Computed values

SrLaRh2O6 (Pmn2_1); r²SCAN; formation energy per atom: -2.12 eV/atom